Calculated properties

amorphous Hf37La31Al25Ba7 oxide was studied in r2SCAN+rVV10 (remark: a learned potential made the glass), where its Cahill-Pohl minimum thermal conductivity at 300 K equals 0.83 W/(m·K), its high-temperature limit of the Cahill-Pohl minimum thermal conductivity equals 0.91 W/(m·K), its speed of sound (longitudinal) equals 4.70 km/s and its transverse sound velocity equals 2.40 km/s.
Within r2SCAN+rVV10, amorphous Si54H34N12 at 2.168 g/cm³ (remark: a learned potential made the glass) is found to have a Cahill-Pohl minimum thermal conductivity at 300 K of 1.2 W/(m·K), a high-temperature limit of the Cahill-Pohl minimum thermal conductivity of 1.5 W/(m·K), a speed of sound (longitudinal) of 7.21 km/s and a transverse sound velocity of 4.02 km/s.